Calculated properties

formula & symmetry & method & result \\
\hline
YbPtAl & Pnma & r²SCAN & electron occupation of the 5d subshell per ytterbium atom 1.9; mean energy of the filled ytterbium 5d states measured from the Fermi level -3.40 eV; electron occupation of the 4f subshell per ytterbium atom 13.7; mean energy of the filled ytterbium 4f states measured from the Fermi level -0.34 eV; electron occupation of the 5d subshell per platinum atom 9.0; mean energy of the filled platinum 5d states measured from the Fermi level -3.84 eV \\
Sc$_{6}$O$_{5}$ & C2/m & r²SCAN & electron occupation of the 3d subshell per scandium atom 1.8; mean energy of the filled scandium 3d states measured from the Fermi level -3.21 eV; electron occupation of the 2p subshell per oxygen atom 5.0; mean energy of the filled oxygen 2p states measured from the Fermi level -7.21 eV \\
Y$_{2}$Rh$_{4}$Ga$_{3}$Ge & P-4m2 & r²SCAN & electron occupation of the 4p subshell per gallium atom 2.1; mean energy of the filled gallium 4p states measured from the Fermi level -3.10 eV; electron occupation of the 4s subshell per germanium atom 1.3; mean energy of the filled germanium 4s states measured from the Fermi level -9.32 eV; electron occupation of the 4p subshell per germanium atom 2.7; mean energy of the filled germanium 4p states measured from the Fermi level -3.66 eV \\
Am$_{2}$PN$_{4}$ & Pnma & r²SCAN & electron occupation of the 6d subshell per americium atom 1.4; mean energy of the filled americium 6d states measured from the Fermi level -3.80 eV; electron occupation of the 5f subshell per americium atom 6.2; mean energy of the filled americium 5f states measured from the Fermi level -1.05 eV; electron occupation of the 3p subshell per phosphorus atom 1.1; mean energy of the filled phosphorus 3p states measured from the Fermi level -5.68 eV \\
Ra$_{2}$CaC$_{6}$O$_{6}$N$_{6}$ & R-3 & r²SCAN & electron occupation of the 2p subshell per carbon atom 1.8; carbon 2p band centre (filled states only, valence band top at zero) -5.82 eV; electron occupation of the 2p subshell per oxygen atom 4.9; oxygen 2p band centre (filled states only, valence band top at zero) -2.61 eV; electron occupation of the 2p subshell per nitrogen atom 3.9; nitrogen 2p band centre (filled states only, valence band top at zero) -2.89 eV \\
Sc5SiSe5 & C2/m & r²SCAN & electron occupation of the 3d subshell per scandium atom 1.8; mean energy of the filled scandium 3d states measured from the Fermi level -3.28 eV; electron occupation of the 3p subshell per silicon atom 3.4; mean energy of the filled silicon 3p states measured from the Fermi level -2.15 eV; electron occupation of the 4p subshell per selenium atom 4.7; mean energy of the filled selenium 4p states measured from the Fermi level -4.02 eV \\
CuC$_{3}$NH$_{4}$I & P-1 & r²SCAN+rVV10 & electron occupation of the 2p subshell per carbon atom 2.6; carbon 2p band centre (filled states only, valence band top at zero) -6.27 eV; electron occupation of the 5p subshell per iodine atom 5.5; iodine 5p band centre (filled states only, valence band top at zero) -2.78 eV \\
Cu$_{5}$Au$_{4}$Zn$_{2}$ & P2/m & r²SCAN & electron occupation of the 3d subshell per copper atom 9.8; mean energy of the filled copper 3d states measured from the Fermi level -2.64 eV; electron occupation of the 5d subshell per gold atom 9.7; mean energy of the filled gold 5d states measured from the Fermi level -5.10 eV; electron occupation of the 3d subshell per zinc atom 10; mean energy of the filled zinc 3d states measured from the Fermi level -7.96 eV \\
Ti2FePdSb2 & I-42d & r²SCAN & electron occupation of the 3d subshell per titanium atom 2.9; titanium 3d band centre (filled states only, valence band top at zero) -1.93 eV; electron occupation of the 3d subshell per iron atom 7.1; iron 3d band centre (filled states only, valence band top at zero) -1.74 eV; electron occupation of the 4d subshell per palladium atom 9.2; palladium 4d band centre (filled states only, valence band top at zero) -4.51 eV \\
Ba$_{2}$LaBiO$_{6}$ & Fm-3m & r²SCAN & electron occupation of the 6s subshell per bismuth atom 1.0; bismuth 6s band centre (filled states only, valence band top at zero) -7.77 eV; electron occupation of the 6p subshell per bismuth atom 1.1; bismuth 6p band centre (filled states only, valence band top at zero) -3.32 eV; electron occupation of the 2p subshell per oxygen atom 5.0; oxygen 2p band centre (filled states only, valence band top at zero) -1.34 eV \\
Cu2ScTe3 & P21/m & r²SCAN+rVV10 & electron occupation of the 3d subshell per copper atom 9.7; mean energy of the filled copper 3d states measured from the Fermi level -2.80 eV; electron occupation of the 3d subshell per scandium atom 1.9; mean energy of the filled scandium 3d states measured from the Fermi level -2.05 eV; electron occupation of the 5s subshell per tellurium atom 1.8; mean energy of the filled tellurium 5s states measured from the Fermi level -10.99 eV \\
Sr$_{2}$Pt$_{4}$ZnIn$_{3}$ & P-4m2 & r²SCAN & electron occupation of the 5p subshell per indium atom 2.3; mean energy of the filled indium 5p states measured from the Fermi level -3.06 eV \\
TaP (tantalum monophosphide) & P-6m2 & r²SCAN & electron occupation of the 5d subshell per tantalum atom 4.1; mean energy of the filled tantalum 5d states measured from the Fermi level -2.97 eV; electron occupation of the 3p subshell per phosphorus atom 3.6; mean energy of the filled phosphorus 3p states measured from the Fermi level -4.11 eV \\
Cu$_{3}$MnS$_{4}$ & I-42m & r²SCAN & electron occupation of the 3d subshell per copper atom 9.5; mean energy of the filled copper 3d states measured from the Fermi level -2.48 eV; electron occupation of the 3d subshell per manganese atom 5.3; mean energy of the filled manganese 3d states measured from the Fermi level -2.87 eV; electron occupation of the 3p subshell per sulfur atom 4.9; mean energy of the filled sulfur 3p states measured from the Fermi level -3.61 eV \\
NiPdAs & P4/nmm & r²SCAN & electron occupation of the 3d subshell per nickel atom 8.9; mean energy of the filled nickel 3d states measured from the Fermi level -2.47 eV; electron occupation of the 4d subshell per palladium atom 9.2; mean energy of the filled palladium 4d states measured from the Fermi level -3.45 eV; electron occupation of the 4s subshell per arsenic atom 1.7; mean energy of the filled arsenic 4s states measured from the Fermi level -12.50 eV \\
Ca5LaIn4 & P4/mmm & r²SCAN & electron occupation of the 5d subshell per lanthanum atom 2.5; mean energy of the filled lanthanum 5d states measured from the Fermi level -0.65 eV; electron occupation of the 4f subshell per lanthanum atom 0.1; mean energy of the filled lanthanum 4f states measured from the Fermi level -0.40 eV; electron occupation of the 5s subshell per indium atom 1.6; mean energy of the filled indium 5s states measured from the Fermi level -5.26 eV \\
Ba$_{2}$ZnTeSe$_{5}$ & Cmc2$_{1}$ & r²SCAN+rVV10 & electron occupation of the 5p subshell per barium atom 6.0; barium 5p band centre (filled states only, valence band top at zero) -12.38 eV; electron occupation of the 3d subshell per zinc atom 10; zinc 3d band centre (filled states only, valence band top at zero) -6.19 eV; electron occupation of the 5s subshell per tellurium atom 2.0; tellurium 5s band centre (filled states only, valence band top at zero) -11.48 eV \\
Mg$_{4}$IrCu$_{2}$ & R-3m & r²SCAN & electron occupation of the 5d subshell per iridium atom 8.7; mean energy of the filled iridium 5d states measured from the Fermi level -2.26 eV; electron occupation of the 3d subshell per copper atom 9.9; mean energy of the filled copper 3d states measured from the Fermi level -3.06 eV \\
Ca$_{2}$Pd$_{5}$Au$_{2}$In & P4/mbm & r²SCAN & electron occupation of the 5p subshell per indium atom 2.1; mean energy of the filled indium 5p states measured from the Fermi level -2.89 eV \\
Ba$_{2}$LaNbO$_{6}$ & C2/m & r²SCAN & electron occupation of the 4d subshell per niobium atom 2.5; niobium 4d band centre (filled states only, valence band top at zero) -2.99 eV; electron occupation of the 2p subshell per oxygen atom 5.0; oxygen 2p band centre (filled states only, valence band top at zero) -1.46 eV \\
La$_{2}$Rh$_{2}$Ir$_{3}$B$_{4}$ & Fmmm & r²SCAN & electron occupation of the 5d subshell per iridium atom 7.8; mean energy of the filled iridium 5d states measured from the Fermi level -3.97 eV; electron occupation of the 2p subshell per boron atom 2.4; mean energy of the filled boron 2p states measured from the Fermi level -4.66 eV \\
TiNiIr & P6$_{3}$/mmc & r²SCAN & electron occupation of the 3d subshell per titanium atom 2.9; mean energy of the filled titanium 3d states measured from the Fermi level -2.76 eV; electron occupation of the 3d subshell per nickel atom 8.8; mean energy of the filled nickel 3d states measured from the Fermi level -2.26 eV; electron occupation of the 5d subshell per iridium atom 8.0; mean energy of the filled iridium 5d states measured from the Fermi level -3.48 eV \\
CuC$_{5}$NH$_{3}$I$_{4}$ & P-1 & r²SCAN+rVV10 & electron occupation of the 3d subshell per copper atom 9.8; copper 3d band centre (filled states only, valence band top at zero) -1.46 eV; electron occupation of the 2p subshell per carbon atom 2.5; carbon 2p band centre (filled states only, valence band top at zero) -6.08 eV; electron occupation of the 2p subshell per nitrogen atom 3.4; nitrogen 2p band centre (filled states only, valence band top at zero) -5.91 eV \\
FeSb$_{2}$F$_{12}$ & P-1 & r²SCAN+U+rVV10 & electron occupation of the 2p subshell per fluorine atom 5.6; fluorine 2p band centre (filled states only, valence band top at zero) -4.78 eV \\
C$_{16}$H$_{14}$BrNO$_{2}$S$_{2}$ & P-1 & r²SCAN+rVV10 & electron occupation of the 2p subshell per nitrogen atom 3.5; nitrogen 2p band centre (filled states only, valence band top at zero) -3.92 eV; electron occupation of the 3p subshell per sulfur atom 3.8; sulfur 3p band centre (filled states only, valence band top at zero) -3.50 eV; electron occupation of the 4p subshell per bromine atom 5.0; bromine 4p band centre (filled states only, valence band top at zero) -2.84 eV \\
YbAuAl & Pnma & r²SCAN & electron occupation of the 5d subshell per ytterbium atom 1.9; mean energy of the filled ytterbium 5d states measured from the Fermi level -3.34 eV; electron occupation of the 4f subshell per ytterbium atom 13.7; mean energy of the filled ytterbium 4f states measured from the Fermi level -0.33 eV; electron occupation of the 5d subshell per gold atom 9.5; mean energy of the filled gold 5d states measured from the Fermi level -5.49 eV \\
BiOs$_{2}$O$_{6}$ & C2/c & r²SCAN & electron occupation of the 2p subshell per oxygen atom 4.9; mean energy of the filled oxygen 2p states measured from the Fermi level -5.14 eV \\
MnCoGa$_{2}$ & I4/mmm & r²SCAN & electron occupation of the 3d subshell per manganese atom 5.7; mean energy of the filled manganese 3d states measured from the Fermi level -2.87 eV; electron occupation of the 3d subshell per cobalt atom 7.9; mean energy of the filled cobalt 3d states measured from the Fermi level -2.10 eV; electron occupation of the 4s subshell per gallium atom 1.1; mean energy of the filled gallium 4s states measured from the Fermi level -7.58 eV \\
Li$_{2}$Cu$_{3}$SbO$_{8}$ & R-3 & r²SCAN & electron occupation of the 3d subshell per copper atom 9.0; copper 3d band centre (filled states only, valence band top at zero) -3.03 eV; electron occupation of the 5s subshell per antimony atom 0.7; antimony 5s band centre (filled states only, valence band top at zero) -8.04 eV; electron occupation of the 5p subshell per antimony atom 1.1; antimony 5p band centre (filled states only, valence band top at zero) -4.84 eV \\
Sc3InP & Pm-3m & r²SCAN & electron occupation of the 3d subshell per scandium atom 1.9; mean energy of the filled scandium 3d states measured from the Fermi level -1.94 eV; electron occupation of the 5s subshell per indium atom 1.4; mean energy of the filled indium 5s states measured from the Fermi level -5.39 eV; electron occupation of the 5p subshell per indium atom 2.8; mean energy of the filled indium 5p states measured from the Fermi level -1.45 eV \\
EuHg2 & P6/mmm & r²SCAN & electron occupation of the 5d subshell per europium atom 2.0; mean energy of the filled europium 5d states measured from the Fermi level -2.60 eV; electron occupation of the 4f subshell per europium atom 6.9; mean energy of the filled europium 4f states measured from the Fermi level -0.41 eV; electron occupation of the 5d subshell per mercury atom 9.9; mean energy of the filled mercury 5d states measured from the Fermi level -7.61 eV \\
AgCdAsTe$_{3}$ & Cc & r²SCAN+rVV10 & electron occupation of the 4p subshell per arsenic atom 3.1; arsenic 4p band centre (filled states only, valence band top at zero) -3.80 eV; electron occupation of the 5s subshell per tellurium atom 1.9; tellurium 5s band centre (filled states only, valence band top at zero) -11.03 eV; electron occupation of the 5p subshell per tellurium atom 4.5; tellurium 5p band centre (filled states only, valence band top at zero) -2.56 eV \\